Computed values

compound & symmetry & method & remark & result \\
\hline
tetragonal AgInMg$_2$Te$_4$ & I$\bar{4}$2m & r2SCAN meta-GGA & - & cell volume 543.2 Å³; number of formula units Z 2 \\
trigonal IO$_6$SrTl & P312 & SOGGA11 & - & cell volume 150.3 Å³; number of atoms in the cell 9; volume per atom 16.70 Å³ \\
rhombohedral AuBrCa$_2$O$_2$ & R$\bar{3}$m & DFT (PBEsol) & - & cell volume (hexagonal axes) 350.1 Å³; number of formula units Z 3; volume per atom 19.45 Å³ \\
tetragonal HfS$_4$Si & I4$_1$/amd & DFT (PBEsol) & - & cell volume (Z = 4) 490.9 Å³ \\
trigonal CdTe$_2$Zn & P3m1 & PBE+D4 & - & cell volume 127.1 Å³; number of formula units Z 1 \\
YMn2O4 & I41/a & DFT (PBE) & not the ground state & cell volume 319.3 Å³; number of formula units Z 4 \\
Na2CoTeO6 & Cc & r2SCAN+U & - & cell volume (Z = 4) 466.4 Å³; volume per atom 11.66 Å³ \\
SrAg2IrCl8 & P2/m & r2SCAN+rVV10 & - & cell volume 288.5 Å³; number of atoms in the cell 12 \\
orthorhombic AsGaInP & I2$_1$2$_1$2$_1$ & r2SCAN meta-GGA & - & cell volume 385.6 Å³; number of formula units Z 4; volume per atom 24.10 Å³ \\
triclinic GeHfN$_4$O$_2$Si$_2$ & P1 & DFT (PBE) & - & cell volume (10 atoms) 140.6 Å³ \\
monoclinic Bi$_2$S$_6$SnZr & P2$_1$/m & r2SCAN+rVV10 & - & cell volume (20 atoms) 512.2 Å³; volume per atom 25.61 Å³ \\
monoclinic GeNi$_2$Si & P2$_1$ & PET-OMat-S (machine-learned potential) & - & cell volume 98.65 Å³; number of formula units Z 2 \\
Ti5Si3Te & C2/c & r2SCAN meta-GGA & - & cell volume (Z = 8) 1176 Å³ \\
triclinic Al$_3$Ba$_2$GaO$_8$ & P1 & HSE06 hybrid DFT & - & cell volume 212.8 Å³; number of atoms in the cell 14 \\
tetragonal Li$_3$O$_4$U & I4/mmm & r2SCAN+U & - & cell volume 167.4 Å³; number of atoms in the cell 16 \\
tetragonal Ge$_2$SnTe$_3$ & I4/mmm & DFT (PBE) & - & cell volume (12 atoms) 349.9 Å³; volume per atom 29.16 Å³ \\
orthorhombic ReTe$_4$W & Cmm2 & rev-vdW-DF2 & - & cell volume 319.9 Å³; number of formula units Z 2 \\
orthorhombic NiPdSe$_2$ & Pnnm & r2SCAN meta-GGA & - & cell volume (8 atoms) 136.8 Å³ \\
LiCr2F6 & P1 & r2SCAN meta-GGA & - & cell volume 105.2 Å³; number of formula units Z 1; volume per atom 11.69 Å³ \\
trigonal Al$_3$Ga$_3$PSb$_5$ & P3m1 & DFT (PBE) & - & cell volume 343.2 Å³; number of atoms in the cell 12 \\
CuSi15B8P8 & C2 & r2SCAN meta-GGA & - & cell volume (64 atoms) 972.2 Å³ \\
monoclinic O$_8$Ta$_2$TiW & Pm & PW91 & - & cell volume (Z = 1) 138.2 Å³; volume per atom 11.52 Å³ \\
rhombohedral H$_3$IO & R3m & HSE06+D3 & - & cell volume (hexagonal axes, 15 atoms) 259.0 Å³; volume per atom 17.27 Å³ \\
monoclinic Cu$_2$PdSn$_4$ & C2/m & PET-OMAD-S (machine-learned potential) & - & cell volume 273.1 Å³; number of atoms in the cell 14 \\
cubic Rh$_7$Ti & Fm$\bar{3}$m & MACE-MPA-0 (machine-learned potential) & - & cell volume 456.3 Å³; number of formula units Z 4 \\
rhombohedral HgMgSe$_2$ & R3m & PET-OMat-S (machine-learned potential) & - & cell volume (hexagonal axes) 345.6 Å³; number of formula units Z 3 \\
CaHgI3 & P-31m & r2SCAN+rVV10 & - & cell volume 398.8 Å³; number of atoms in the cell 10; volume per atom 39.88 Å³ \\
monoclinic CaF$_5$Pd & C2/c & r2SCAN meta-GGA & - & cell volume 430.9 Å³; number of atoms in the cell 28 \\
orthorhombic FH$_2$Li$_3$ & Cmcm & r2SCAN meta-GGA & - & cell volume 224.6 Å³; number of formula units Z 4; volume per atom 9.360 Å³ \\
NaHTe & P21/m & HSE06 hybrid DFT & - & cell volume 146.0 Å³; number of atoms in the cell 6; volume per atom 24.34 Å³ \\
monoclinic ZrGeO$_4$ (zirconium germanate) & P2$_1$/c & r2SCAN meta-GGA & - & cell volume 132.2 Å³; number of atoms in the cell 12 \\
orthorhombic Ni$_5$Si$_3$ & Cmmm & TPSS & - & cell volume 171.3 Å³; number of atoms in the cell 16 \\